Computed values

Compound	Symmetry	Functional	Volume of the unit cell (16 atoms) [Å³]
Zr-Pd-Zn compound Zr₂PdZn	Fm3̄m, No. 225	PBEsol	289.9